DFT results

Al4CO4 (Cmc2_1), conduction electrons / PBEsol on HSE06 bands / density of states mass of all valleys at 300 K 0.40 m_e / effective density of states at 300 K 0.63 ×10¹⁹ per cm³ / modelled Seebeck coefficient at 1e18 per cm3 at 300 K -330 μV/K / modelled highest power factor at 300 K 6.4 μW/(cm K²) / electronic permittivity 3.00 / static permittivity 5.9